Calculated properties

Calculations on SnGeSi10 (P3m1) with GFN1-xTB (tight binding) yield a unit cell volume of 274.2 Å³ and a number of atoms in the cell of 12.
Calculations on 2H-GaP with GFN1-xTB (tight binding) yield a unit cell volume (4 atoms) of 90.16 Å³.
Calculations on SnH (tin hydride) (R-3m) with DFT-LDA yield a cell volume (hexagonal axes) of 215.7 Å³ and a number of atoms in the cell of 12.
With GGA-PBEsol, we obtain for enargite-type Cu3PS4 a cell volume V (16 atoms) of 267.7 Å³.
Calculations on InP (indium phosphide) with DFT-LDA yield a volume of the unit cell of 200.9 Å³ and a number of atoms in the cell of 8.
Calculations on MoCoPt6 intermetallic (P4/mmm) with MACE-MPA-0 (machine-learned potential) (remark: not the ground state) yield a conventional cell volume (8 atoms) of 120.9 Å³.
Calculations on Cu2MoBr6 (copper molybdenum bromide) (R-3) with r²SCAN+rVV10 yield a conventional cell volume (hexagonal axes, 27 atoms) of 688.3 Å³ and a volume per atom of 25.49 Å³.
Calculations on Pd3CdPb2 intermetallic (P6/mmm) with r²SCAN yield a volume of the conventional unit cell (6 atoms) of 129.4 Å³.
With rVV10, we obtain for SnBiAs2 (tin bismuth arsenide) (R3m) a conventional cell volume (hexagonal axes) of 344.1 Å³ and a number of atoms in the cell of 12.
With GGA-PBEsol, we obtain for Sc4NiAu2Ga intermetallic (R-3m) a unit cell volume (hexagonal axes, Z = 3) of 430.2 Å³ and a volume per atom of 17.93 Å³.
With r²SCAN, we obtain for Cs4NaAu3 intermetallic (Pmm2) a unit-cell volume (Z = 1) of 361.0 Å³ and a volume per atom of 45.12 Å³.
With optB86b-vdW, we obtain for Ga4P3As (P3m1) a volume of the unit cell of 169.1 Å³ and a number of atoms in the cell of 8.
With r²SCAN, we obtain for RhAu2Al6 (I4/mmm) a conventional cell volume (18 atoms) of 316.8 Å³ and a volume per atom of 17.60 Å³.
Calculations on Ca2MnGe2O8 (P4bm) with PBE+U yield a unit cell volume (26 atoms) of 370.2 Å³.
Calculations on FeHfCl6 (P-31c) with r²SCAN+U+rVV10 yield a unit cell volume (16 atoms) of 396.6 Å³.
Calculations on PdAg2O (palladium silver oxide) (Cmcm) with r²SCAN yield a unit cell volume of 237.5 Å³ and a number of formula units Z of 4.
Calculations on Ga2AlPSe3 (Cm) with r²SCAN yield a unit cell volume of 329.7 Å³ and a number of atoms in the cell of 14.
Calculations on C11b Zr2Pd with r²SCAN+rVV10 yield a cell volume (6 atoms) of 119.1 Å³.
Calculations on C10H16ClN3O3 (P-1) with r²SCAN+rVV10 yield a volume of the unit cell (66 atoms) of 584.8 Å³.
Calculations on ScNbGa intermetallic (P4/nmm) with GGA-PBEsol yield a unit-cell volume of 112.8 Å³ and a number of formula units Z of 2.
Calculations on CuZr (Pm-3m) with GGA-PBEsol yield a volume of the unit cell (Z = 1) of 33.48 Å³.
With r²SCAN, we obtain for NaLuO2 (sodium lutetium oxide) (C2/c) a unit cell volume of 409.3 Å³, a number of atoms in the cell of 32 and a volume per atom of 12.79 Å³.
Calculations on Rb2BrI (R-3m) with BEEF-vdW yield a volume of the conventional unit cell (hexagonal axes, 12 atoms) of 589.7 Å³.
With r²SCAN, we obtain for Ba2PbWO6 (I4/m) a unit cell volume (20 atoms) of 323.1 Å³.